Calculated properties

Compound & Space group & Method & Result \\
\hline
Zr2Fe2Ga & P4/mbm & r2SCAN & 11 component of the elastic stiffness tensor in Voigt notation 178 GPa; 12 component of the elastic stiffness tensor in Voigt notation 58.2 GPa; 13 component of the elastic stiffness tensor in Voigt notation 105 GPa; 33 component of the elastic stiffness tensor in Voigt notation 136 GPa; 44 component of the elastic stiffness tensor in Voigt notation 58.4 GPa; 66 component of the elastic stiffness tensor in Voigt notation 56.9 GPa \\
FeAu$_{3}$O$_{6}$ & C2/m & r2SCAN+U & 11 component of the elastic stiffness tensor in Voigt notation 201 GPa; 12 component of the elastic stiffness tensor in Voigt notation 114 GPa; 13 component of the elastic stiffness tensor in Voigt notation 142 GPa; 22 component of the elastic stiffness tensor in Voigt notation 280 GPa; 23 component of the elastic stiffness tensor in Voigt notation 92.0 GPa; 33 component of the elastic stiffness tensor in Voigt notation 153 GPa \\
Y$_{2}$AuAl$_{6}$Si$_{4}$ & R-3m & r2SCAN & 11 component of the elastic stiffness tensor in Voigt notation 164 GPa; 12 component of the elastic stiffness tensor in Voigt notation 60.8 GPa; 13 component of the elastic stiffness tensor in Voigt notation 52.1 GPa; 33 component of the elastic stiffness tensor in Voigt notation 156 GPa; 44 component of the elastic stiffness tensor in Voigt notation 56.1 GPa; 14 component of the elastic stiffness tensor in Voigt notation 13.3 GPa \\
Mg$_{2}$Pd$_{3}$Au & Cmmm & r2SCAN & 44 component of the elastic stiffness tensor in Voigt notation 67.1 GPa; 55 component of the elastic stiffness tensor in Voigt notation 79.1 GPa; 66 component of the elastic stiffness tensor in Voigt notation 57.5 GPa \\
Mn$_{2}$Ru$_{3}$Al & Cmmm & r2SCAN & 44 component of the elastic stiffness tensor in Voigt notation 155 GPa; 55 component of the elastic stiffness tensor in Voigt notation 158 GPa; 66 component of the elastic stiffness tensor in Voigt notation 77.0 GPa \\
MgMn2WO6 & P21/c & r2SCAN+U & 44 component of the elastic stiffness tensor in Voigt notation 80.7 GPa; 55 component of the elastic stiffness tensor in Voigt notation 82.2 GPa; 66 component of the elastic stiffness tensor in Voigt notation 74.3 GPa; 15 component of the elastic stiffness tensor in Voigt notation 0.9 GPa; 25 component of the elastic stiffness tensor in Voigt notation 2.7 GPa; 35 component of the elastic stiffness tensor in Voigt notation -4.3 GPa \\
SrMgAuGa2 & Imm2 & r2SCAN & 44 component of the elastic stiffness tensor in Voigt notation 35.8 GPa; 55 component of the elastic stiffness tensor in Voigt notation 33.6 GPa; 66 component of the elastic stiffness tensor in Voigt notation 28.7 GPa \\
RbSnSe2S & P-1 & r2SCAN+rVV10 & 45 component of the elastic stiffness tensor in Voigt notation 4.5 GPa; 46 component of the elastic stiffness tensor in Voigt notation -0.6 GPa; 56 component of the elastic stiffness tensor in Voigt notation 0.4 GPa \\